Task: estimate the r2SCAN result for La5Si3N (I4/mcm).
Answer: elastic stiffness C11 101 GPa, elastic stiffness C12 27.6 GPa, elastic stiffness C13 35.6 GPa, elastic stiffness C33 91.4 GPa, elastic stiffness C44 32.4 GPa and elastic stiffness C66 19.6 GPa

Q: What does r²SCAN+U give for Ca6VO8 (I4/mmm)?
A: The principal component of the electric field gradient at the vanadium site is 10.1 ×10²¹ V/m², the electric field gradient asymmetry η at the vanadium nucleus is 0.28, the modulus of the vanadium nuclear quadrupole coupling e²Qq/h is 12.7 MHz and the highest pure quadrupole resonance frequency of vanadium is 2.71 MHz.

Q: What does DD-RSH-CAM give for an O-site vacancy in H-type La2Si2O7 (site multiplicity 2, Wyckoff letter i, coordinates 0.06, 0.98, 0.15) (remark: further charges may be stable)?
A: The emission FWHM at 300 K for electron capture in charge state +2 is 0.95 eV.

Task: estimate the r²SCAN+rVV10 result for amorphous Ta64Nb27Si9 oxide (remark: a learned potential made the glass).
Answer: density 6.27 g/cm³

Q: What does r²SCAN+rVV10 give for Li2In2Te3Se (C2)?
A: The energy offset between the first and second valence bands is 0.13 eV.

Task: estimate the r2SCAN result for HfTi7N8 (Fm-3m).
Answer: average linear CTE at 1000 K 10.0 ×10⁻⁶ K⁻¹ and average linear CTE at 1300 K 10.2 ×10⁻⁶ K⁻¹

Task: estimate the r2SCAN result for InGaS3 (P6_1) (-3% [0001] uniaxial strain).
Answer: cell volume per atom 24 A^3/atom

Task: estimate the HSE06 result for S-site N in Y2OS2 (P2_1/c) (4e Wyckoff site, (x, y, z) = (0.42, 0.22, 0.47)).
Answer: E(3+/2+) - E_VBM 0.31 eV, E_CBM - E(3+/2+) 3.27 eV, E(2+/+) - E_VBM 0.48 eV, E_CBM - E(2+/+) 3.10 eV, E(+/−) - E_VBM 1.59 eV and E_CBM - E(+/−) 2.00 eV